{"compound": "LuNiGe2", "space_group": "Immm, No. 71", "method": "r2SCAN meta-GGA", "Fermi-level DOS projected onto Lu 5d orbitals (per eV per Lu atom)": 0.43, "Fermi-level DOS projected onto Lu 4f orbitals (per eV per Lu atom)": 0.002, "Fermi-level DOS projected onto Ni 3d orbitals (per eV per Ni atom)": 0.34, "Fermi-level DOS projected onto Ge 4s orbitals (per eV per Ge atom)": 0.034, "Fermi-level DOS projected onto Ge 4p orbitals (per eV per Ge atom)": 0.21}
{"compound": "Sc2Co3Si5", "space_group": "C2/c, No. 15", "method": "r2SCAN meta-GGA", "Fermi-level DOS projected onto Sc 3d orbitals (per eV per Sc atom)": 0.37, "Fermi-level DOS projected onto Co 3d orbitals (per eV per Co atom)": 0.42, "Fermi-level DOS projected onto Si 3p orbitals (per eV per Si atom)": 0.12}
{"compound": "ZnHf3N2", "space_group": "P63/mmc", "method": "r2SCAN meta-GGA", "Fermi-level DOS projected onto Zn 3d orbitals (per eV per Zn atom)": 0.032, "Fermi-level DOS projected onto Hf 5d orbitals (per eV per Hf atom)": 0.87, "Fermi-level DOS projected onto N 2p orbitals (per eV per N atom)": 0.15}
{"compound": "Y3Pd2CuAl3", "space_group": "P-62m, No. 189", "method": "r2SCAN meta-GGA", "Fermi-level DOS projected onto Y 4d orbitals (per eV per Y atom)": 0.69, "Fermi-level DOS projected onto Pd 4d orbitals (per eV per Pd atom)": 0.17, "Fermi-level DOS projected onto Cu 3d orbitals (per eV per Cu atom)": 0.088, "Fermi-level DOS projected onto Al 3p orbitals (per eV per Al atom)": 0.42}
{"compound": "In3Ga8", "space_group": "Immm, No. 71", "method": "r2SCAN meta-GGA", "Fermi-level DOS projected onto In 5s orbitals (per eV per In atom)": 0.18, "Fermi-level DOS projected onto In 5p orbitals (per eV per In atom)": 0.25, "Fermi-level DOS projected onto Ga 4s orbitals (per eV per Ga atom)": 0.063, "Fermi-level DOS projected onto Ga 4p orbitals (per eV per Ga atom)": 0.25}
{"compound": "Pd3Pt2Ag3", "space_group": "Immm", "method": "r2SCAN meta-GGA", "Fermi-level DOS projected onto Pd 4d orbitals (per eV per Pd atom)": 0.72, "Fermi-level DOS projected onto Pt 5d orbitals (per eV per Pt atom)": 1.02, "Fermi-level DOS projected onto Ag 4d orbitals (per eV per Ag atom)": 0.12}
{"compound": "Pd8Zn2Al", "space_group": "C2/m, No. 12", "method": "r2SCAN meta-GGA", "Fermi-level DOS projected onto Pd 4d orbitals (per eV per Pd atom)": 0.28, "Fermi-level DOS projected onto Zn 3d orbitals (per eV per Zn atom)": 0.006, "Fermi-level DOS projected onto Al 3p orbitals (per eV per Al atom)": 0.31}
{"compound": "La2ScPt3Al4", "space_group": "P-4m2, No. 115", "method": "r2SCAN meta-GGA", "Fermi-level DOS projected onto La 5d orbitals (per eV per La atom)": 0.79, "Fermi-level DOS projected onto La 4f orbitals (per eV per La atom)": 0.11, "Fermi-level DOS projected onto Sc 3d orbitals (per eV per Sc atom)": 1.07, "Fermi-level DOS projected onto Pt 5d orbitals (per eV per Pt atom)": 0.26, "Fermi-level DOS projected onto Al 3p orbitals (per eV per Al atom)": 0.57}
{"compound": "PdPtAg4", "space_group": "Pmmm", "method": "r2SCAN meta-GGA", "Fermi-level DOS projected onto Pd 4d orbitals (per eV per Pd atom)": 0.25, "Fermi-level DOS projected onto Pt 5d orbitals (per eV per Pt atom)": 0.36, "Fermi-level DOS projected onto Ag 4d orbitals (per eV per Ag atom)": 0.048}
{"compound": "SrAuZn", "space_group": "C2/m, No. 12", "method": "r2SCAN meta-GGA", "Fermi-level DOS projected onto Sr 4d orbitals (per eV per Sr atom)": 0.61, "Fermi-level DOS projected onto Au 5d orbitals (per eV per Au atom)": 0.048, "Fermi-level DOS projected onto Zn 3d orbitals (per eV per Zn atom)": 0.005}
{"compound": "SrMg3Si2", "space_group": "C2/m, No. 12", "method": "r2SCAN meta-GGA", "Fermi-level DOS projected onto Sr 4d orbitals (per eV per Sr atom)": 0.25, "Fermi-level DOS projected onto Si 3p orbitals (per eV per Si atom)": 0.60}
{"compound": "LaMg2Ru", "space_group": "Cmcm, No. 63", "method": "r2SCAN meta-GGA", "Fermi-level DOS projected onto La 5d orbitals (per eV per La atom)": 0.97, "Fermi-level DOS projected onto La 4f orbitals (per eV per La atom)": 0.12, "Fermi-level DOS projected onto Ru 4d orbitals (per eV per Ru atom)": 0.81}
{"compound": "Mg2TiPd3", "space_group": "Cmmm, No. 65", "method": "r2SCAN meta-GGA", "Fermi-level DOS projected onto Ti 3d orbitals (per eV per Ti atom)": 1.50, "Fermi-level DOS projected onto Pd 4d orbitals (per eV per Pd atom)": 0.25}
{"compound": "Sr3Ag9Ga2", "space_group": "Immm, No. 71", "method": "r2SCAN meta-GGA", "Fermi-level DOS projected onto Sr 4d orbitals (per eV per Sr atom)": 0.48, "Fermi-level DOS projected onto Ag 4d orbitals (per eV per Ag atom)": 0.043, "Fermi-level DOS projected onto Ga 4s orbitals (per eV per Ga atom)": 0.059, "Fermi-level DOS projected onto Ga 4p orbitals (per eV per Ga atom)": 0.90}
{"compound": "Au6GaSi", "space_group": "P-1, No. 2", "method": "r2SCAN meta-GGA", "Fermi-level DOS projected onto Au 5d orbitals (per eV per Au atom)": 0.10, "Fermi-level DOS projected onto Ga 4s orbitals (per eV per Ga atom)": 0.14, "Fermi-level DOS projected onto Ga 4p orbitals (per eV per Ga atom)": 0.34, "Fermi-level DOS projected onto Si 3p orbitals (per eV per Si atom)": 0.46}
{"compound": "MgHfCoRh", "space_group": "F-43m, No. 216", "method": "r2SCAN meta-GGA", "Fermi-level DOS projected onto Hf 5d orbitals (per eV per Hf atom)": 0.49, "Fermi-level DOS projected onto Co 3d orbitals (per eV per Co atom)": 0.26, "Fermi-level DOS projected onto Rh 4d orbitals (per eV per Rh atom)": 0.22}
{"compound": "CoRhIr", "space_group": "P3m1", "method": "r2SCAN meta-GGA", "Fermi-level DOS projected onto Co 3d orbitals (per eV per Co atom)": 1.30, "Fermi-level DOS projected onto Rh 4d orbitals (per eV per Rh atom)": 1.04, "Fermi-level DOS projected onto Ir 5d orbitals (per eV per Ir atom)": 1.04}
{"compound": "Bi2Sn2Te5", "space_group": "P-3m1, No. 164", "method": "r2SCAN+rVV10", "Fermi-level DOS projected onto Bi 6s orbitals (per eV per Bi atom)": 0.001, "Fermi-level DOS projected onto Bi 6p orbitals (per eV per Bi atom)": 0.11, "Fermi-level DOS projected onto Sn 5s orbitals (per eV per Sn atom)": 0.006, "Fermi-level DOS projected onto Sn 5p orbitals (per eV per Sn atom)": 0.013, "Fermi-level DOS projected onto Te 5s orbitals (per eV per Te atom)": 0.005, "Fermi-level DOS projected onto Te 5p orbitals (per eV per Te atom)": 0.021}
{"compound": "Rh2PtZn4", "space_group": "I4/mmm", "method": "r2SCAN meta-GGA", "Fermi-level DOS projected onto Rh 4d orbitals (per eV per Rh atom)": 0.23, "Fermi-level DOS projected onto Pt 5d orbitals (per eV per Pt atom)": 0.10, "Fermi-level DOS projected onto Zn 3d orbitals (per eV per Zn atom)": 0.008}
{"compound": "Zr2Ti3Co4", "space_group": "P2_1/c, No. 14", "method": "r2SCAN meta-GGA", "Fermi-level DOS projected onto Zr 4d orbitals (per eV per Zr atom)": 0.83, "Fermi-level DOS projected onto Ti 3d orbitals (per eV per Ti atom)": 0.81, "Fermi-level DOS projected onto Co 3d orbitals (per eV per Co atom)": 0.46}
{"compound": "Nb2VFe3", "space_group": "P6_3/mmc, No. 194", "method": "r2SCAN meta-GGA", "Fermi-level DOS projected onto Nb 4d orbitals (per eV per Nb atom)": 0.55, "Fermi-level DOS projected onto V 3d orbitals (per eV per V atom)": 0.54, "Fermi-level DOS projected onto Fe 3d orbitals (per eV per Fe atom)": 0.38}
{"compound": "ScHf2Sb", "space_group": "Cmcm", "method": "r2SCAN meta-GGA", "Fermi-level DOS projected onto Sc 3d orbitals (per eV per Sc atom)": 1.33, "Fermi-level DOS projected onto Hf 5d orbitals (per eV per Hf atom)": 0.67, "Fermi-level DOS projected onto Sb 5s orbitals (per eV per Sb atom)": 0.008, "Fermi-level DOS projected onto Sb 5p orbitals (per eV per Sb atom)": 0.075}
{"compound": "VCr3", "space_group": "Cmcm, No. 63", "method": "r2SCAN meta-GGA", "Fermi-level DOS projected onto V 3d orbitals (per eV per V atom)": 0.87, "Fermi-level DOS projected onto Cr 3d orbitals (per eV per Cr atom)": 0.30}
{"compound": "Sc3InO", "space_group": "Pm-3m, No. 221", "method": "r2SCAN meta-GGA", "Fermi-level DOS projected onto Sc 3d orbitals (per eV per Sc atom)": 0.99, "Fermi-level DOS projected onto In 5s orbitals (per eV per In atom)": 0.00, "Fermi-level DOS projected onto In 5p orbitals (per eV per In atom)": 0.020, "Fermi-level DOS projected onto O 2p orbitals (per eV per O atom)": 0.046}